monoclinic SrMn(PO<sub>4</sub>)<sub>2</sub> in C2/m (element: Li) was studied in r2SCAN+U, where its mean potential for lithium intercalation equals 3.55 V and its theoretical specific capacity for lithium insertion equals 155 mAh/g.